Simulation summary

PET-OMat-S (machine-learned potential) predicts that orthorhombic In3AlN3As (space group Pmm2, #25) has a unit cell volume (Z = 1) of 139.3 Å³.
DFT-PBEsol predicts that 1:2 ordered perovskite barium magnesium tantalate has a unit cell volume of 202.7 Å³, a number of atoms in the cell of 15 and a volume per atom of 13.51 Å³.
r2SCAN+rVV10 gives tetragonal Y6Al3O2 (space group I4/mmm, #139) a unit-cell volume (Z = 2) of 512.2 Å³.
DFT-r2SCAN predicts that orthorhombic Cs2B9C2N7 (space group Amm2, #38) has a unit cell volume of 614.0 Å³, a number of atoms in the cell of 40 and a volume per atom of 15.35 Å³.
r2SCAN+SOC gives SrCa2Zn3 (space group P4/mmm) a unit cell volume (Z = 1) of 156.1 Å³.
DFT-PBEsol gives Na2CdSiSeS3 (space group P2) a unit cell volume (16 atoms) of 337.6 Å³ and a volume per atom of 21.10 Å³.
PET-MAD-S 1.6 (machine-learned potential) gives triclinic BaSr2Pb3Se5S (space group P1, #1) a cell volume V (Z = 1) of 368.2 Å³.
DFT-r2SCAN predicts that rhombohedral Sn5SSe3Te (space group R3m, #160) has a volume of the conventional unit cell (hexagonal axes) of 846.3 Å³, a number of formula units Z of 3 and a volume per atom of 28.21 Å³.
r2SCAN+rVV10 gives trigonal PbNb2CCl2 (space group P-3m1, #164) a conventional cell volume of 120.4 Å³ and a number of formula units Z of 1.
r2SCAN+U gives tetragonal Rb3CoCl5 (space group I4/mcm, #140) a conventional cell volume of 1102 Å³ and a number of formula units Z of 4.
DFT-r2SCAN predicts that trigonal HfSnO4 (space group P-3m1, #164) has a unit cell volume of 352.3 Å³, a number of formula units Z of 2 and a volume per atom of 29.36 Å³.
DFT-PBEsol gives trigonal Ti5NbC3 (space group P31m, #157) a cell volume (9 atoms) of 116.9 Å³.
PET-OMAD-S (machine-learned potential) gives tetragonal PtPdZnGa (space group P4mm, #99) a unit-cell volume of 56.44 Å³ and a number of atoms in the cell of 4.
DFT-PBEsol gives monoclinic AuAg7InGa (space group Pm, #6) a cell volume V (10 atoms) of 172.4 Å³.
DFT-r2SCAN predicts that cubic Rb4CaU3O12 (space group Im-3m, #229) has a cell volume V (40 atoms) of 653.6 Å³.
PBE+U predicts that K6FeO4 (space group P63mc) has a volume of the unit cell of 472.8 Å³ and a number of atoms in the cell of 22.
rev-vdW-DF2 predicts that trigonal GeScSb3Te7 (space group P3m1, #156) has a conventional cell volume of 373.5 Å³ and a number of formula units Z of 1.
AM05 predicts that B2 cesium iodide has a volume of the unit cell (2 atoms) of 98.75 Å³.
DFT-r2SCAN gives La4Fe4AlGa (space group C2) (remark: doubtful) a unit cell volume (20 atoms) of 442.3 Å³ and a volume per atom of 22.11 Å³.
DFT-r2SCAN gives orthorhombic calcium oxalate (space group Pmna, #53) a volume of the conventional unit cell (Z = 4) of 437.1 Å³ and a volume per atom of 15.61 Å³.
r2SCAN+rVV10 gives tetragonal SrAsSe2F (space group P4/nmm, #129) a volume of the conventional unit cell of 218.6 Å³, a number of formula units Z of 2 and a volume per atom of 21.86 Å³.
DFT-r2SCAN gives InGa3Al2Sb6 (space group Pmm2) a unit cell volume (Z = 1) of 361.3 Å³ and a volume per atom of 30.11 Å³.
MACE-MPA-0 (machine-learned potential) predicts that tetragonal Cs2TaOBrCl4 (space group I4mm, #107) has a volume of the unit cell of 606.6 Å³ and a number of formula units Z of 2.
DFT-HSE06 predicts that monoclinic MgCd2IrO6 (space group P21/c, #14) has a cell volume of 226.0 Å³ and a number of formula units Z of 2.